formula & space group & system & functional & incompressibility [GPa] & experiment \\
\hline
inverse spinel nickel aluminate & P4122, #91 & - & r²SCAN+U & 228 & - \\
Cs2Ag2HfS4 & C222, #21 & - & MACE-MPA-0 (machine-learned potential) & 24 & - \\
Li2MnSiS4 & I-4, #82 & - & r2SCAN meta-GGA & 45 & - \\
PbTa3S6 & P63/mcm, #193 & - & r2SCAN meta-GGA & 72 & - \\
gamma-cobalt orthosilicate & - & - & r²SCAN+U & 212 & bulk modulus 210 GPa (γ (spinel), 298 K, fitted together with K' = 3.1) \\
MgSe2 & Pnnm, #58 & - & r2SCAN meta-GGA & 53 & - \\
Y4PtTe3 & Cmmm & - & r²SCAN+rVV10 & 62 & - \\
MgScIr4 & F-43m & on the lattice of MgYIr4 & r2SCAN meta-GGA & 187 & - \\
NbNiP & Pnma & - & r2SCAN meta-GGA & 234 & - \\
Y2PbSnO6 & R-3, #148 & - & PET-MAD-S 1.6 (machine-learned potential) & 116 & - \\
HfZr3Fe6Al2 & R3m & - & r2SCAN meta-GGA & 132 & - \\
ScZr2In & I4/mmm & - & r2SCAN meta-GGA & 87 & - \\
SrMn2(P2O7)2 & P-1, #2 & - & r²SCAN+U & 74 & - \\
Ti3Fe3AsP2 & P-62m, #189 & - & MACE-MPA-0 (machine-learned potential) & 191 & - \\
Sb2SSeTe & C2/m, #12 & - & r²SCAN+D3(BJ) & 32 & - \\
Zn(BF4)F & C2/c, #15 & - & r2SCAN meta-GGA & 33 & - \\